DFT results

With BLYP+U, we obtain for wurtzite ZnS in P63mc a volume of the conventional unit cell of 85.89 Å³ and a number of formula units Z of 2.